Computed values

Sr6IrN (space group C2/m, No. 12) by r2SCAN+rVV10 -> formation energy from the elements -0.28 eV/atom